LiRh (P-6m2) / HSE06 (remark: doubtful) / mean Fermi velocity: 5.628 10⁵ m/s
HfTiRu2 (Fm-3m), +1.2% biaxial strain in the (001) plane / r²SCAN (remark: doubtful) / mean Fermi velocity: 5.002 10⁵ m/s
L12 VPd3, under biaxial strain of +1% in the (001) plane / PBEsol (remark: doubtful) / mean Fermi velocity: 2.100 10⁵ m/s